Sn₂InI₄Cl [#140] by DFT-r2SCAN => effective hole mass mh* along the direction of largest mass 1.39 m0, valence-band DOS effective mass 2.13 m0, vertical energy spacing from the valence band edge to the next band below 0.40 eV, minimum splitting between the top two valence bands near the VBM 0.04 eV, heavier-to-lighter carrier mean effective mass ratio 1.82, average effective mass of the heavier carrier 1.13 m0
Bi₂IrCoZr₂ [#122] by r²SCAN+rVV10 => effective hole mass mh* along the direction of largest mass 0.68 m0, vertical energy spacing from the valence band edge to the next band below 0.14 eV, smallest splitting between the lowest and next conduction bands near the conduction band minimum 0.00 eV, minimum splitting between the top two valence bands near the VBM 0.08 eV